Computed values

[r²SCAN] KCu2SnF8 [#2]: closest Cu–F contact distance = 1.94 Å, closest Sn–F contact distance = 1.97 Å, closest K–F contact distance = 2.68 Å
[r2SCAN+rVV10] ordered Hg0.25Cd0.75S [#215]: closest Cd–S contact distance = 2.53 Å, closest Hg–S contact distance = 2.56 Å
[r2SCAN+rVV10] KAmNb6Cl18 [#146]: closest Nb–Cl contact distance = 2.44 Å, closest Am–Cl contact distance = 2.74 Å, closest K–Cl contact distance = 3.32 Å
[r²SCAN] Sr2Pd3Ge2 [#12]: closest Pd–Ge contact distance = 2.47 Å, closest Sr–Ge contact distance = 3.19 Å
[r²SCAN] Y3CrS6 [Pnnm]: closest Cr–S contact distance = 2.35 Å, closest Y–S contact distance = 2.72 Å
[r2SCAN+rVV10] Cs4LaPm3Se8 [#166]: closest Pm–Se contact distance = 2.96 Å, closest La–Se contact distance = 3.01 Å, closest Cs–Se contact distance = 3.56 Å
[r²SCAN] Sc5GeSb2 [Pnma]: closest Sc–Ge contact distance = 2.70 Å, closest Sc–Sb contact distance = 2.94 Å
[r2SCAN+rVV10] C28H22N2O18Sm2 [#2]: closest H–O contact distance = 0.97 Å, closest H–C contact distance = 1.08 Å, closest C–O contact distance = 1.24 Å, shortest C–C distance = 1.36 Å, closest N–C contact distance = 1.36 Å, closest Sm–O contact distance = 2.39 Å
[r2SCAN+rVV10] C9H18Cu2N7 [#2]: closest N–H contact distance = 1.02 Å, closest C–H contact distance = 1.09 Å, closest C–N contact distance = 1.17 Å, closest Cu–C contact distance = 1.89 Å, closest Cu–N contact distance = 2.03 Å
[r2SCAN+rVV10] UTe2I2 [#12]: shortest Te–Te distance = 2.71 Å, closest U–I contact distance = 3.09 Å
[r2SCAN+rVV10] ordered GeSe0.75S0.25 [#2]: closest Ge–S contact distance = 2.43 Å, closest Ge–Se contact distance = 2.55 Å
[r2SCAN+rVV10] BiSbOS2 [P4/nmm]: closest Bi–O contact distance = 2.32 Å, closest Sb–S contact distance = 2.40 Å
[r²SCAN] Ru3RhAl4 [#139]: closest Ru–Al contact distance = 2.57 Å, closest Rh–Al contact distance = 2.58 Å
[r²SCAN] TiRu3Al2 [P4/mmm]: closest Ru–Al contact distance = 2.59 Å, closest Ti–Ru contact distance = 2.62 Å
[r²SCAN] AcSc(PO4)2 [#164]: closest P–O contact distance = 1.53 Å, closest Sc–O contact distance = 2.07 Å, closest Ac–O contact distance = 2.68 Å
[r2SCAN+U] Sm2NiMnO6 [#14]: closest Mn–O contact distance = 1.90 Å, closest Ni–O contact distance = 2.03 Å, closest Sm–O contact distance = 2.31 Å
[r²SCAN] NbV2Ir3 [P4/mmm]: closest V–Ir contact distance = 2.61 Å, shortest Nb–Nb distance = 2.80 Å
[r²SCAN] Ni8CuB2 [#12]: closest Ni–B contact distance = 2.03 Å, closest Ni–Cu contact distance = 2.33 Å
[r²SCAN] Au6ZnIn [#123]: shortest Au–Au distance = 2.86 Å, closest Au–Zn contact distance = 2.86 Å, closest Au–In contact distance = 2.91 Å
[r²SCAN] Pt3AgB [R-3m]: closest Pt–B contact distance = 2.16 Å, shortest Ag–Ag distance = 2.81 Å
[r²SCAN] Nb6NiGa2 [#189]: closest Nb–Ni contact distance = 2.49 Å, closest Nb–Ga contact distance = 2.70 Å
[r2SCAN+rVV10] K2NaInCl4 [#10]: closest Na–Cl contact distance = 2.90 Å, closest K–Cl contact distance = 3.03 Å, closest In–Cl contact distance = 3.10 Å
[r²SCAN] Y2Fe2Rh3B4 [#69]: closest Rh–B contact distance = 2.10 Å, closest Fe–B contact distance = 2.12 Å, closest Y–Rh contact distance = 3.02 Å
[r²SCAN] Cu3Zn2Al2 [#166]: closest Cu–Al contact distance = 2.45 Å, closest Cu–Zn contact distance = 2.48 Å